Simulation summary

crystal, space group, method, remark, θCW without 4f moments [K]
Tb2Fe2Si2C, C2/m, r2SCAN, "With all its spins parallel, the crystal lies 43 meV per spin above this order in r2SCAN, which is far less than in the model. So its spins don't follow the model, and none of these values can be relied on", -778
RuPr2NaO6, P21/c, r2SCAN, -, -57